r2SCAN+rVV10 gives C12H24Br2FeN24O6 in P-1 a distance to the convex hull of 339 meV/atom, an energy of cohesion of 4.30 eV atom⁻¹ and a mass density of 2.00 g cm⁻³.
DFT-r2SCAN predicts that Sc₂CrTeO₈ in Cmmm, no. 65 has a distance to the convex hull of 76 meV/atom, an energy of cohesion of 5.54 eV atom⁻¹, a mass density of 4.88 g cm⁻³ and an E_form (SOC) of -2.487 eV atom⁻¹.
r2SCAN+rVV10 predicts that Rb₅CuAs₂ in P6₃/mmc, no. 194 has a distance to the convex hull of 7 meV/atom, an energy of cohesion of 2.22 eV atom⁻¹ and a mass density of 3.64 g cm⁻³.
r2SCAN+rVV10 predicts that RbAuUTe3 in Cmcm has a distance to the convex hull of 0.0 meV/atom, an energy of cohesion of 3.96 eV atom⁻¹, a mass density of 7.50 g cm⁻³ and an E_form (SOC) of -0.933 eV atom⁻¹.
r2SCAN+rVV10 predicts that In₂HfI₂Br₄ in C2/m, no. 12 has a distance to the convex hull of 13 meV/atom, an energy of cohesion of 3.40 eV atom⁻¹, a mass density of 5.33 g cm⁻³ and an E_form (SOC) of -1.080 eV atom⁻¹.
r2SCAN+rVV10 gives Rb₂ErInBr₆ in P2₁/c, no. 14 (remark: 4f levels left out) a distance to the convex hull of 19 meV/atom and a mass density of 4.30 g cm⁻³.
DFT-r2SCAN gives CaLaAl₃O₇ in P2₁, no. 4 a distance to the convex hull of 10 meV/atom, an energy of cohesion of 6.49 eV atom⁻¹ and a mass density of 3.93 g cm⁻³.
r2SCAN+rVV10 gives Cs₂KCmCl₆ in Fm3̄m, no. 225 a distance to the convex hull of 25 meV/atom, an energy of cohesion of 3.92 eV atom⁻¹, a mass density of 3.61 g cm⁻³, a net magnetisation of 7 μB per formula unit and an E_form (SOC) of -2.461 eV atom⁻¹.
DFT-r2SCAN gives Eu(OH)₂Cl in P2₁/m, no. 11 a distance to the convex hull of 0.0 meV/atom, an energy of cohesion of 4.32 eV atom⁻¹ and a mass density of 5.03 g cm⁻³.
r2SCAN+rVV10 predicts that ordered Cs₀.₅Li₀.₅Cl in P4/nmm, no. 129 has a distance to the convex hull of 3 meV/atom, an energy of cohesion of 3.49 eV atom⁻¹ and a mass density of 3.16 g cm⁻³.
DFT-r2SCAN predicts that LiZn₂InS₄ in I4̄2m, no. 121 has a distance to the convex hull of 9 meV/atom, an energy of cohesion of 3.39 eV atom⁻¹ and a mass density of 3.77 g cm⁻³.
DFT-r2SCAN gives ordered Na₀.₇₅Li₀.₂₅H in Cmmm, no. 65 a distance to the convex hull of 34 meV/atom, an energy of cohesion of 2.07 eV atom⁻¹ and a mass density of 1.34 g cm⁻³.